Crystal  Space group  System  Functional  Remark  Result
SrAg2TeO6  P21/c  -  r²SCAN  -  energy above hull 76 meV/atom; cohesive energy 3.85 eV/atom; density 6.43 g/cm³; formation energy with spin-orbit coupling -1.158 eV/atom
BaAu$_2$As$_2$  C2/m  -  r²SCAN  -  mean Bader charge (Ba) 1.40 e; mean Bader charge (Au) -0.44 e; mean Bader charge (As) -0.26 e
La$_4$Ni$_{13}$C$_4$  Cmmm  -  r²SCAN  -  electrons per atom (filled shells, C 2p) 3.4; band centre from the Fermi level (filled shells, C 2p) -5.23 eV
Er6MnTe2  P-62m  -  r²SCAN  -  bulk modulus 59 GPa
La$_4$Te$_3$S  R$\bar{3}$m  -  r2SCAN+rVV10  -  energy of formation -2.0 eV/atom
Mg$_6$Au$_5$  Immm  -  r²SCAN  -  mean Bader charge (Mg) 1.58 e; mean Bader charge (Au) -1.90 e
a-TaZrO$_x$ (Ta:Zr = 69:31)  -  -  r2SCAN+rVV10  a learned potential made the glass; this method failed its lab check; its conductivities tend to be low  Allen-Feldman thermal conductivity at 300 K 0.751 W/(m K); thermal diffusivity at 300 K 0.329 mm²/s
Ni$_4$Nb$_2$O$_9$  Pbcn  -  r2SCAN+U  -  shear modulus 76.7 GPa; Young's modulus 201 GPa; Poisson ratio 0.31; density 5.90 g/cm³; hydrostatic bulk modulus 180 GPa; universal anisotropy index 0.04
Ce$_2$NCl$_2$F  Ibam  -  r2SCAN+U  -  field gradient Vzz (N) 0.67 ×10²¹ V/m²; field gradient's asymmetry (N) 0.68; quadrupole coupling size (N) 0.333 MHz; highest NQR line (N) 0.306 MHz; field gradient Vzz (Cl) -0.95 ×10²¹ V/m²; field gradient's asymmetry (Cl) 0.98
Lu$_6$NbO$_{12}$  R$\bar{3}$  -  HSE06  -  theoretical band gap 0.0 eV
Cd$_4$Te$_2$SeS  I$\bar{4}$2m  Se-site vacancy  r2SCAN+rVV10 with HSE06 band edges  further charges may be stable  transition level above valence band (+2/0) 0.89 eV; transition level below conduction band (+2/0) 0.48 eV
Li$_7$N$_2$H  R$\bar{3}$m  -  r²SCAN  -  volume 11 Å³/atom
LaBi$_5$O$_9$  Cm  -  r2SCAN+rVV10  -  volume 17 Å³/atom
NiIr3  Pm-3m  -  LDA  -  mean Fermi velocity 2.903 10⁵ m/s; spin polarisation near the Fermi level -0.36 %; shear modulus (Hill average) 169.8 GPa; Young's modulus (Hill average) 439.6 GPa; elastic constant C11 530.8 GPa; elastic constant C12 269.5 GPa
LiAt·H2O  Pmma  -  r2SCAN+rVV10  -  volume 16 Å³/atom
Hf$_3$Au$_4$  I4/mmm  -  r²SCAN  -  mean Bader charge (Hf) 1.37 e; mean Bader charge (Au) -1.00 e
interface of Cd$_x$Mg$_{1-x}$Te (x = 0.125) with magnesium telluride on a (001) CdTe substrate  -  -  HSE06 + spin-orbit coupling  -  electron barrier from the first layer into the second 0.197 eV; hole barrier from the first layer into the second 0.097 eV; theoretical first layer's gap 2.640 eV; theoretical second layer's gap 2.935 eV
La5Ir2Pt  Cmcm  -  r²SCAN  -  electrons per atom (filled shells, Pt 5d) 8.9; band centre from the Fermi level (filled shells, Pt 5d) -3.81 eV
Cu$_2$CdGeTe$_2$S$_2$  C2  Cu-site vacancy  HSE06  -  transition level above valence band (0/-1) 0.04 eV; transition level below conduction band (0/-1) 1.01 eV
Na$_2$H$_2$P$_2$O$_6$·6H$_2$O  C2/c  -  r2SCAN+rVV10  -  highest phonon frequency 3645 cm-1; highest longitudinal phonon frequency at gamma 3645 cm-1; mean phonon frequency 1008 cm-1; Debye temperature of the mean phonon frequency 1934 K; widest phonon gap 932 cm-1; zero point energy 187.5 meV/atom
BaSi4O9  P321  holes  r2SCAN + spin-orbit coupling  -  highest power factor over relaxation time (300 K) 11 ×10¹⁰ W/(m K² s); highest power factor over relaxation time (600 K) 17 ×10¹⁰ W/(m K² s); highest power factor over relaxation time (900 K) 19 ×10¹⁰ W/(m K² s)
Mg$_4$(CN$_2$)N$_2$ (102)  Pnma  terminated by N (out of MgCN$_5$) over C (out of MgC), Mg (out of MgC), Mg, MgN, MgCN$_4$ (out of MgCN$_5$) and 2 N, from the bulk band edges  r²SCAN  -  surface ionization energy 4.4 eV
ScMgSb  P4/nmm  -  r²SCAN  -  shear modulus 30.7 GPa; Young's modulus 77.9 GPa; Poisson ratio 0.27; density 4.41 g/cm³; hydrostatic bulk modulus 53.5 GPa; universal anisotropy index 0.25
RhCo$_3$Ag$_2$  Amm2  -  HSE06  -  theoretical band gap 0.0 eV
Cd$_3$GeBr$_8$  R$\bar{3}$m  -  r2SCAN+rVV10 shifted to the HSE06 gap  -  refractive index at long wavelengths 2.10; electronic permittivity 4.42; refractive index at 589 nm 2.18; birefringence at long wavelengths 0.047; birefringence at 589 nm 0.053; Abbe number 19
HfZrO$_4$  Pc  Y–Y defect pair (Y$_{Zr}$–Y$_{Hf}$), an ordered alloy  r²SCAN  the host may rearrange around Y_Hf–Y_Zr(+2); the host may rearrange around Y_Hf(+1); the host may rearrange around Y_Zr(+1)  binding energy (positive if they attract) (Y_Hf(+1) + Y_Zr(+1) → Y_Hf–Y_Zr(+2)) 0.11 eV
C7H4BrNS  P21  -  rVV10  doubtful  hole mass (harmonic mean over directions) 3.582 m_e
Sm$_6$Co$_2$In  Immm  -  r²SCAN  -  electrons per atom (filled shells, In 5p) 2.4; band centre from the Fermi level (filled shells, In 5p) -1.56 eV
NaFeP$_2$O$_7$  P2$_1$/c  -  r2SCAN+U  -  elastic constant (C46) -6.4 GPa
LiGaV4O8  I-4  -  r2SCAN+U shifted to the HSE06 gap  -  refractive index at 589 nm (across c) 2.23; refractive index at 589 nm (along c) 2.40
Ni$_5$(SeO$_3$)$_4$Br$_2$  P$\bar{1}$  -  r2SCAN+U  -  vibrational free energy (50 K) 62 meV/atom; vibrational free energy (100 K) 60 meV/atom; vibrational free energy (200 K) 48 meV/atom; vibrational free energy (298 K) 29 meV/atom; vibrational free energy (600 K) -68 meV/atom; vibrational free energy (1000 K) -252 meV/atom
CrAu8  I4/mmm  -  r²SCAN  -  lowest optical phonon at the zone centre (negative if imaginary) 59.47 cm⁻¹